First-principles data

When W₂Rh (Fd3̄m) is calculated with SevenNet-l3i5 (machine-learned potential), the cell volume V (24 atoms) is 393.7 Å³.

We ran r²SCAN+U on lead manganite (P6₃mc) and found that its cell volume V (20 atoms) is 243.4 Å³ and its volume per atom is 12.17 Å³.

We ran r²SCAN+SOC on SrCa₃Mg₆Ga₂ (R3m) and found that its cell volume V (hexagonal axes) is 951.6 Å³ and its number of formula units Z is 3.

We ran r2SCAN on fcc copper and found that its cell volume V is 45.93 Å³ and its number of atoms in the cell is 4.